Simulation summary

Os8Ni8Ta6Si7 (Fm-3m); r²SCAN; enthalpy of formation -0.48 eV/atom
praseodymium metaborate (C2/c); r²SCAN; enthalpy of formation -2.95 eV/atom